PBEsol+DMFT gives Nb2AuC (#194) (ε_biax = +3% in the (11-20) plane, all other strains zero) an electronic heat capacity coefficient γ of 5.976 mJ/(mol K²).

PBEsol+DMFT predicts that ordered Mg0.5Zn1.5Ni (#191) (at the lattice parameters of MgPd2Zn3) has an electronic heat capacity coefficient γ of 3.828 mJ/(mol K²).

r²SCAN gives CoZnSn (#11) an energy above hull of 93 meV/atom, a cohesive energy of 3.10 eV/atom, a states at Fermi level of 0.39 per eV per atom, an unenhanced Sommerfeld coefficient of 2.76 mJ/(mol K²), a density of 8.08 g/cm³ and a formation energy with spin-orbit coupling of 0.055 eV/atom.

r²SCAN, harmonic, at constant volume predicts that Fe8Al18Si5 (#148) has a harmonic heat capacity at 298 K by r2SCAN of 657 J/(mol K).

r²SCAN+U predicts that CoMoO3(SeO3)·H2O (P-1) has a vibrational entropy (50 K) of 16 J/(mol K), a vibrational entropy (100 K) of 56 J/(mol K), a vibrational entropy (200 K) of 140 J/(mol K), a vibrational entropy (298 K) of 212 J/(mol K), a vibrational entropy (600 K) of 372 J/(mol K) and a vibrational entropy (1000 K) of 506 J/(mol K).

PBEsol+DMFT predicts that Co2Al3Ni3 (Pm) has an electronic heat capacity coefficient γ of 34.248 mJ/(mol K²).

PBEsol+DMFT predicts that TiW (#123) has an electronic heat capacity coefficient γ of 9.584 mJ/(mol K²).

r²SCAN+rVV10 gives a-Zn0.61In0.33W0.06O1.29 (remark: a learned potential made the glass) a vibrational entropy at 300 K of 2.78 k_B per atom and a zero-point energy of 59.7 meV/atom.

PET-OMAD-S (machine-learned potential) gives NbRhSn half-Heusler a lowest optical phonon at the zone centre (negative if imaginary) of 191.0 cm⁻¹, a mean linear thermal expansion coefficient at 300 K of 8.110 10⁻⁶/K, a mean Grüneisen parameter at 300 K of 1.912, a heat capacity at constant pressure at 300 K of 71.22 J/(mol K) and an entropy at 298.15 K of 94.98 J/(mol K).

r²SCAN gives Hf6ZrNb (#38) an energy above hull of 85 meV/atom, a cohesive energy of 6.21 eV/atom, a states at Fermi level of 0.85 per eV per atom, an unenhanced Sommerfeld coefficient of 16.08 mJ/(mol K²), a density of 11.9 g/cm³ and a formation energy with spin-orbit coupling of 0.078 eV/atom.

PBEsol+DMFT gives 1T-VSe2 an electronic heat capacity coefficient γ of 11.910 mJ/(mol K²).

r²SCAN gives ZrFe2SiP (#107) an energy above hull of 79 meV/atom, a cohesive energy of 5.30 eV/atom, a states at Fermi level of 0.49 per eV per atom, an unenhanced Sommerfeld coefficient of 5.75 mJ/(mol K²) and a density of 6.62 g/cm³.

r²SCAN gives Y2Ir4GeSi3 (#115) an energy above hull of 21 meV/atom, a cohesive energy of 6.53 eV/atom, a states at Fermi level of 0.42 per eV per atom, an unenhanced Sommerfeld coefficient of 9.8 mJ/(mol K²), a density of 10.89 g/cm³ and a formation energy with spin-orbit coupling of -1.061 eV/atom.

r²SCAN gives Y4MgPd (#216) an energy above hull of 0.0 meV/atom, a cohesive energy of 4.08 eV/atom, a states at Fermi level of 1.03 per eV per atom, an unenhanced Sommerfeld coefficient of 14.52 mJ/(mol K²) and a density of 4.82 g/cm³.

PBEsol+DMFT predicts that ReNi4 (I4/m) has an electronic heat capacity coefficient γ of 8.550 mJ/(mol K²).

r²SCAN, harmonic predicts that Ti4CN (Imma) has a ratio of the lowest phonon gap's upper edge to its lower (1 if there is no gap) by r2SCAN of 1.03, a zero-point energy by r2SCAN of 67.5 meV per atom and a vibrational entropy at 298 K by r2SCAN of 106.2 J/(mol K).

r²SCAN gives Hf6MnIr5 (Immm) an energy above hull of 85 meV/atom, a cohesive energy of 7.25 eV/atom, a states at Fermi level of 0.68 per eV per atom, an unenhanced Sommerfeld coefficient of 19.3 mJ/(mol K²), a density of 16.78 g/cm³ and a formation energy with spin-orbit coupling of -0.835 eV/atom.

r²SCAN predicts that Zr6FeAl2 (P-62m) has an energy above hull of 40 meV/atom, a cohesive energy of 5.38 eV/atom, a states at Fermi level of 0.98 per eV per atom, an unenhanced Sommerfeld coefficient of 20.79 mJ/(mol K²) and a density of 5.98 g/cm³.

r²SCAN gives YbAg (Pm-3m) an isochoric heat capacity (50 K) of 33.8 J/(mol K), an isochoric heat capacity (100 K) of 44.8 J/(mol K), an isochoric heat capacity (200 K) of 48.6 J/(mol K), an isochoric heat capacity (298 K) of 49.2 J/(mol K), an isochoric heat capacity (600 K) of 49.8 J/(mol K) and an isochoric heat capacity (1000 K) of 49.8 J/(mol K).

PBEsol+DMFT predicts that the (110) facet of ScZrRuFe (#216) (8.9 Å thick film) has an electronic heat capacity coefficient γ of 32.444 mJ/(mol K²).

r²SCAN predicts that Na6Au2O (#225) has an energy above hull of 64 meV/atom, a cohesive energy of 2.37 eV/atom, a states at Fermi level of 0.24 per eV per atom, an unenhanced Sommerfeld coefficient of 5.13 mJ/(mol K²), a density of 4.53 g/cm³ and a formation energy with spin-orbit coupling of -0.557 eV/atom.

r²SCAN predicts that ZrZnGe2 (#129) has an energy above hull of 5 meV/atom, a cohesive energy of 4.20 eV/atom, a states at Fermi level of 0.14 per eV per atom, an unenhanced Sommerfeld coefficient of 1.28 mJ/(mol K²) and a density of 7.28 g/cm³.

PBEsol+DMFT gives the (110) facet of BaVS3 (#36) (17.2 Å thick film) an electronic heat capacity coefficient γ of 25.600 mJ/(mol K²).

r²SCAN predicts that MnCo3Pt12 (#123) has a cohesive energy of 5.57 eV/atom, a states at Fermi level of 0.82 per eV per atom, an unenhanced Sommerfeld coefficient of 31.0 mJ/(mol K²), a density of 18.27 g/cm³ and a formation energy with spin-orbit coupling of -0.209 eV/atom.

r²SCAN predicts that SrAg8Al4 (#139) has an energy above hull of 0.0 meV/atom, a cohesive energy of 3.19 eV/atom, a states at Fermi level of 0.28 per eV per atom, an unenhanced Sommerfeld coefficient of 8.5 mJ/(mol K²) and a density of 7.44 g/cm³.

r²SCAN gives Sc4InAl3 (Pmma) an energy above hull of 28 meV/atom, a cohesive energy of 4.13 eV/atom, a states at Fermi level of 0.45 per eV per atom, an unenhanced Sommerfeld coefficient of 8.56 mJ/(mol K²) and a density of 3.89 g/cm³.

r²SCAN gives NiAuSn4 (#123) an energy above hull of 73 meV/atom, a cohesive energy of 3.58 eV/atom, a states at Fermi level of 0.44 per eV per atom, an unenhanced Sommerfeld coefficient of 6.24 mJ/(mol K²), a density of 8.88 g/cm³ and a formation energy with spin-orbit coupling of -0.060 eV/atom.

PBEsol+DMFT predicts that MgPd6Ga (P4/mmm) has an electronic heat capacity coefficient γ of 15.464 mJ/(mol K²).

PBEsol+DMFT gives NbW (Cmmm) an electronic heat capacity coefficient γ of 2.790 mJ/(mol K²).

r²SCAN predicts that quadruple perovskite CaCu3Ti4O12 has an isochoric heat capacity (50 K) of 40 J/(mol K), an isochoric heat capacity (100 K) of 140 J/(mol K), an isochoric heat capacity (200 K) of 302 J/(mol K), an isochoric heat capacity (298 K) of 384 J/(mol K), an isochoric heat capacity (600 K) of 464 J/(mol K) and an isochoric heat capacity (1000 K) of 486 J/(mol K).

PBEsol+DMFT gives CaNbB4 (#191) an electronic heat capacity coefficient γ of 4.842 mJ/(mol K²).

r²SCAN gives Ni2Si (#62) an isochoric heat capacity (50 K) of 10.5 J/(mol K), an isochoric heat capacity (100 K) of 33.6 J/(mol K), an isochoric heat capacity (200 K) of 57.6 J/(mol K), an isochoric heat capacity (298 K) of 66.0 J/(mol K), an isochoric heat capacity (600 K) of 72.6 J/(mol K) and an isochoric heat capacity (1000 K) of 74.1 J/(mol K). Measurements on it find a heat capacity of 16.8 cal/(mol K) (293 K).